Simulation summary

Compound & Symmetry & Functional & Cell volume (16 atoms) [Å³] & Volume per atom [Å³] \\
\hline
Mn3Rh & I4/mmm & r2SCAN meta-GGA & 225.1 & 14.07 \\